DFT results

r2SCAN, quasi-harmonic to first order, at constant pressure, with the electrons' part, if any run on orthorhombic VO [Pmmn] finished: constant-pressure heat capacity C_p at 300 K computed with the r2SCAN functional = 39.8 J/(mol K) [lab value: VO (Fm-3m): heat capacity 45.4 J/(mol K) (298 K)]
r2SCAN, quasi-harmonic to first order, at constant pressure, with the electrons' part, if any run on Zr2NbAl [Cmcm] finished: constant-pressure heat capacity C_p at 300 K computed with the r2SCAN functional = 97.2 J/(mol K)
r2SCAN+rVV10, quasi-harmonic to first order, at constant pressure, with the electrons' part, if any run on rhombohedral TaBSe [R-3m] finished: constant-pressure heat capacity C_p at 300 K computed with the r2SCAN functional = 61.2 J/(mol K)
r2SCAN, quasi-harmonic to first order, at constant pressure, with the electrons' part, if any run on hexagonal Hf3Zr5N8 [P-6m2] finished: constant-pressure heat capacity C_p at 300 K computed with the r2SCAN functional = 317 J/(mol K)
r2SCAN, quasi-harmonic to first order, at constant pressure, with the electrons' part, if any run on trigonal Cu2Al3 [P-3m1] finished: constant-pressure heat capacity C_p at 300 K computed with the r2SCAN functional = 116.0 J/(mol K)
r2SCAN, quasi-harmonic to first order, at constant pressure, with the electrons' part, if any run on cubic La3Tm [Pm-3m] finished: constant-pressure heat capacity C_p at 300 K computed with the r2SCAN functional = 103.2 J/(mol K)
r2SCAN+rVV10, quasi-harmonic to first order, at constant pressure, with the electrons' part, if any run on Sn3GeTe4 [R3m] finished: constant-pressure heat capacity C_p at 300 K computed with the r2SCAN functional = 199.2 J/(mol K)
r2SCAN, quasi-harmonic to first order, at constant pressure, with the electrons' part, if any run on TlBiO4 [P21/c] finished: constant-pressure heat capacity C_p at 300 K computed with the r2SCAN functional = 123.6 J/(mol K)
r2SCAN, quasi-harmonic to first order, at constant pressure, with the electrons' part, if any run on hexagonal LaAgO2 [P6_3/mmc] finished: constant-pressure heat capacity C_p at 300 K computed with the r2SCAN functional = 86.4 J/(mol K)
r2SCAN, quasi-harmonic to first order, at constant pressure, with the electrons' part, if any run on rhombohedral MgNiO3 [R-3] finished: constant-pressure heat capacity C_p at 300 K computed with the r2SCAN functional = 87.5 J/(mol K)
r2SCAN, quasi-harmonic to first order, at constant pressure, with the electrons' part, if any run on LiMg7B16 [P6/mmm] finished: constant-pressure heat capacity C_p at 300 K computed with the r2SCAN functional = 401 J/(mol K)
r2SCAN, quasi-harmonic to first order, at constant pressure, with the electrons' part, if any run on hexagonal Ca3SbBO3 [P6_3/mmc] finished: constant-pressure heat capacity C_p at 300 K computed with the r2SCAN functional = 156.8 J/(mol K)